First-principles data

| compound | symmetry | theory | result |
|---|---|---|---|
| AlNiFeHf | F-43m, No. 216 | r2SCAN+SOC | μ$_{orb}$ of Ni (spins ∥ c) 0.030 μ_B; orbital magnetic moment of iron with spins along the a axis 0.023 μ_B; orbital magnetic moment of nickel with spins along the a axis 0.010 μ_B |
| CrRhAl5 | P4/mmm | r2SCAN+SOC | μ$_{orb}$ of Rh (spins ∥ c) 0.006 μ_B; orbital magnetic moment of rhodium with spins along the a axis 0.004 μ_B |
| NbTiZr$_{2}$ | P4/mmm, No. 123 | r2SCAN+SOC | orbital magnetic moment of niobium with spins along the a axis -0.030 μ_B |
| ZrTiCo2 | P4/mmm | r2SCAN+SOC | μ$_{orb}$ of Ti (spins ∥ c) -0.009 μ_B; μ$_{orb}$ of Co (spins ∥ c) 0.045 μ_B; orbital magnetic moment of cobalt with spins along the a axis 0.047 μ_B |
| CrV$_{5}$ | Cmmm, No. 65 | r2SCAN+SOC | μ$_{orb}$ of Cr (spins ∥ c) -0.008 μ_B |
| Ga$_{12}$FeSc$_{4}$ | Im-3m, No. 229 | r2SCAN+SOC | orbital magnetic moment of scandium with spins along the a axis -0.002 μ_B; orbital magnetic moment of iron with spins along the a axis 0.052 μ_B |
| Co$_{2}$Se | Cmcm, No. 63 | r2SCAN+SOC | μ$_{orb}$ of Se (spins ∥ b) 0.006 μ_B |
| NiCo$_{2}$Hf$_{3}$ | Cmmm, No. 65 | r2SCAN+SOC | orbital magnetic moment of cobalt with spins along the a axis 0.066 μ_B; orbital magnetic moment of nickel with spins along the a axis 0.033 μ_B; μ$_{orb}$ of Co (spins ∥ c) 0.068 μ_B; μ$_{orb}$ of Ni (spins ∥ c) 0.037 μ_B |